First-principles data

AlP (space group Iba2) was studied in r2SCAN, where its atomic volume equals 21.1 Å3/atom.
Within r2SCAN, BaAg$_3$Al$_2$ (space group Cmcm) is found to have an imaginary part of the dielectric constant due to interband transitions at 3 eV of 11 and an imaginary part of the dielectric constant due to interband transitions at 5 eV of 4.9.
Within SCAN+rVV10, MnFeGe (space group Pmmn) is found to have a magnetic moment of 1.75 Bohr magnetons per atom.
Within r2SCAN, Mg$_3$Pt$_2$Au (space group P4/mmm) is found to have a ρ$_a$(300 K) of 5.7 μΩ cm and a resistivity parallel to c at 300 K of 4.3 μΩ cm.
Within r2SCAN+rVV10, BaSbSe$_2$F (space group P$\bar{1}$) is found to have a vibrational Helmholtz energy A$_{vib}$ at 50 K of 24 meV atom⁻¹, a vibrational Helmholtz energy A$_{vib}$ at 100 K of 18 meV atom⁻¹, a vibrational Helmholtz energy A$_{vib}$ at 200 K of -7 meV atom⁻¹, a vibrational Helmholtz energy A$_{vib}$ at 298 K of -44 meV atom⁻¹, a vibrational Helmholtz energy A$_{vib}$ at 600 K of -199 meV atom⁻¹ and a vibrational Helmholtz energy A$_{vib}$ at 1000 K of -465 meV atom⁻¹.
Within HSE06, Cs3BaSr2Br9 (space group P-3m1) is found to have a calculated minimum direct band gap of 5.42 eV, a calculated band gap with SOC of 5.22 eV and a calculated direct band gap with SOC of 5.31 eV.
Within r2SCAN, LaBiO3 (space group Pnma) is found to have an energy above the convex hull of 79 meV atom⁻¹, an E$_{coh}$ per atom of 5.41 eV/atom, a theoretical density of 7.64 g/cm³ and a spin-orbit-corrected formation energy per atom of -2.380 eV/atom.
Zr$_2$SiSb$_3$ (space group P$\bar{4}$m2) was studied in r2SCAN (remark: metallic, and in good metals electrons carry most of the heat), where its electronic thermal conductivity from the Wiedemann–Franz law at 300 K equals 26 W m⁻¹ K⁻¹, its ratio of bulk modulus to shear modulus equals 1.63, its longitudinal wave speed c$_L$ equals 5.05 km s⁻¹, its shear sound velocity equals 2.94 km s⁻¹, its Debye sound velocity v$_D$ equals 3.26 km s⁻¹, its characteristic Debye temperature Θ equals 345 K and its minimum phonon thermal conductivity equals 0.77 W m⁻¹ K⁻¹.
Within AM05, Ti$_2$Au (space group I4/mmm) is found to have a θ$_D$ from elastic constants of 309.6 K.
Within r2SCAN, TaNbVRu (space group P4mm) (remark: metallic, and in good metals electrons carry most of the heat) is found to have a ratio of bulk modulus to shear modulus of 2.37, a longitudinal wave speed c$_L$ of 5.65 km s⁻¹, a shear sound velocity of 2.94 km s⁻¹, a Debye sound velocity v$_D$ of 3.28 km s⁻¹, a characteristic Debye temperature Θ of 391 K and a minimum phonon thermal conductivity of 1.0 W m⁻¹ K⁻¹.
Within r2SCAN+U shifted to the HSE06 gap, CeAsO$_3$ (space group P2$_1$/m) is found to have a long-wavelength index of refraction of 2.04, an ion-clamped dielectric constant of 4.18, an index of refraction at 589 nm of 2.09, a long-wavelength birefringence of 0.043, a 589 nm birefringence of 0.045 and an Abbe number of 37.
Within rMS-RPBEl, CaYCd$_2$ (space group Fm$\bar{3}$m) is found to have a DOS near E$_F$ (about ±0.2 eV) of 0.575 states/eV per atom and a ⟨v$_F$⟩ of 5.950 10⁵ m/s.